Calculated properties

Task: estimate the r2SCAN+rVV10 shifted to the HSE06 gap result for SnIn4Te7 [Pmn21, No. 31].
Answer: static refractive index n(0) 2.95, electronic part of the relative permittivity (εel) 8.71, 589 nm refractive index 3.70, Δn (long-wavelength limit) 0.023, Δn at 589 nm 0.196 and photon energy at which the direct absorption coefficient reaches 1 μm⁻¹ 1.77 eV

Q: What does DFT (r2SCAN) give for Zr3AlN2 [P63/mmc, No. 194]?
A: The modulus of rigidity (G) is 123 GPa and the Young's modulus is 300 GPa.

Q: What does DFT (PBEsol) give for NbAlSr2O6 [I4/m, No. 87]?
A: The lowest zone-centre optic mode frequency (negative when imaginary) is 17.92 cm⁻¹, the average ε∞ is 4.640, the directionally averaged long-wavelength refractive index is 2.154 and the birefringence Δn (ne − no) is 0.003.

Q: What does hybrid DFT (HSE06) give for Ga16Sr8S31 [P1, No. 1]?
A: The calculated Eg is 2.80 eV.

Q: What does DFT-LDA give for η-Sn4Au [Ccce, No. 68] ((010) in-plane biaxial strain of -1.6%)?
A: The DOS near EF (about ±0.2 eV) is 0.447 states/eV per atom.

Q: What does r2SCAN+rVV10 with HSE06 band edges give for a bilayer with BiITe on top of WSSe (remark: this method failed a lab check: barrier for holes)?
A: The ΔEv (bottom layer relative to the top layer) is 0.553 eV.

Task: estimate the DFT (PBEsol) result for Zr5Te4 [I4/m, No. 87].
Answer: phonon-limited resistivity along the most conductive direction at 300 K 67.44 uOhm cm, resistivity anisotropy ρ_max/ρ_min 1.01, Ziman resistivity ρe-ph at T = 77 K 11.19 uOhm cm, phonon-limited TCR at 300 K 0.358 % per K, Drude scattering time τ at 300 K 11.5 fs and plasma frequency (PBEsol) 2.51 eV

Task: estimate the r2SCAN+rVV10 result for AuLaSrTe3 [Pnma, No. 62].
Answer: density of states effective mass for electrons 1.1 m_e, effective density of states in the conduction band at 300 K 3e+19 cm^-3, energy separation between the two lowest conduction bands 0.00 eV, effective hole mass 0.57 m_e, m*_DOS,h 0.75 m_e and effective DOS Nv (T = 300 K) 1.6e+19 cm^-3